crystal & method & result \\
\hline
SrH$_{2}$ (001) (Pnma) grown on BaTiSi$_{3}$O$_{9}$ (0001) (P$\bar{6}$c2) & r2SCAN+rVV10 & shortest distance across 1.47 Å; interface dipole -1.05 eV \\
MoSi$_{2}$ (110) (I4/mmm) grown on SrBi$_{2}$Ta$_{2}$O$_{9}$ (100) (Cmc2$_{1}$) & r2SCAN+rVV10 & shortest distance across 1.71 Å; interface dipole -0.14 eV \\
Ni$_{2}$Si (001) (Pnma) grown on AlF$_{3}$ (01$\bar{1}$2) (R$\bar{3}$c) & r2SCAN+rVV10 & shortest distance across 1.95 Å; interface dipole -1.09 eV \\
Nb$_{3}$Au (111) (Pm$\bar{3}$n) grown on Bi$_{2}$Te$_{3}$ (0001) (R$\bar{3}$m) & r2SCAN+rVV10 & shortest distance across 2.86 Å \\
Fm-3m Au(110) on F-43m InP(110) & r2SCAN+rVV10 & shortest distance across 2.34 Å; interface dipole 0.411 eV \\
LaS (100) (Fm$\bar{3}$m) grown on SrZrO$_{3}$ (100) (Pm$\bar{3}$m) & r2SCAN+rVV10 & shortest distance across 2.49 Å; interface dipole 1.28 eV \\
Ta (100) (Im$\bar{3}$m) grown on Bi$_{2}$TeO$_{6}$ (010) (Cmce) & r2SCAN+rVV10 & shortest distance across 1.97 Å; interface dipole -2.15 eV \\
YFeO$_{3}$ (110) (Pnma) grown on SiO$_{2}$ (10$\bar{1}$0) (P3$_{2}$21) & r2SCAN+rVV10 & shortest distance across 1.64 Å \\
NbP (103) (I4$_{1}$md) grown on Bi$_{2}$Te$_{2}$Se (0001) (R$\bar{3}$m) & r2SCAN+rVV10 & shortest distance across 2.99 Å \\
Fm-3m ZrB12(111) on Pm-3m Ti3AlN(111) & r2SCAN+rVV10 & shortest distance across 2.27 Å \\
ZrRu (100) (Pm$\bar{3}$m) grown on GeO$_{2}$ (100) (P4$_{2}$/mnm) & r2SCAN+rVV10 & shortest distance across 1.93 Å; interface dipole -1.59 eV \\
I4/mcm Ba3SiO5(112) on Fm-3m LiI(110) & r2SCAN+rVV10 & shortest distance across 1.90 Å; interface dipole -2.69 eV \\
I-42d MgGeAs2(001) on Fm-3m LaP(100) & r2SCAN+rVV10 & shortest distance across 2.28 Å \\
ZrTe$_{3}$ (001) (P2$_{1}$/m) grown on BaAgP (11$\bar{2}$0) (P6$_{3}$/mmc), fit 2 & r2SCAN+rVV10 & shortest distance across 2.64 Å; interface dipole 1.51 eV \\
NbIr$_{3}$ (110) (Pm$\bar{3}$m) grown on YNiSb (110) (F$\bar{4}$3m) & r2SCAN+rVV10 & shortest distance across 2.45 Å; interface dipole 1.01 eV \\
Sn (110) (I4$_{1}$/amd) grown on BaCu$_{2}$Se$_{2}$ (001) (Pnma) & r2SCAN+rVV10 & shortest distance across 2.58 Å; interface dipole -0.71 eV \\
Ru (10$\bar{1}$0) (P6$_{3}$/mmc) grown on RuP$_{2}$ (101) (Pnnm) & r2SCAN+rVV10 & shortest distance across 2.19 Å; interface dipole 0.02 eV \\
R3c BiFeO3(11-20) on P-4m2 InGaP2(112) [zincblende (110)] & r2SCAN+rVV10 & shortest distance across 1.86 Å \\
TiGe$_{2}$ (010) (Fddd) grown on BP (110) (F$\bar{4}$3m) & r2SCAN+rVV10 & shortest distance across 2.09 Å; interface dipole -0.636 eV \\
CuRhO$_{2}$ (10$\bar{1}$4) (R$\bar{3}$m) grown on Mg$_{2}$Ge (110) (Fm$\bar{3}$m) & r2SCAN+rVV10 & shortest distance across 1.92 Å \\
GeO$_{2}$ (10$\bar{1}$1) (P3$_{1}$21) grown on GeSe (100) (Pnma) & r2SCAN+rVV10 & shortest distance across 1.79 Å \\
BiSe$_{2}$ (100) (C2/m) grown on InP (110) (F$\bar{4}$3m) & r2SCAN+rVV10 & shortest distance across 2.61 Å \\
SiO$_{2}$ (01$\bar{1}$1) (P3$_{2}$21) grown on Li$_{2}$AgSb (110) (F$\bar{4}$3m) & r2SCAN+rVV10 & shortest distance across 1.79 Å \\
Co$_{2}$Si (101) (Pnma) grown on Sr$_{2}$Sn (001) (Pnma) & r2SCAN+rVV10 & shortest distance across 2.52 Å; interface dipole 2.19 eV \\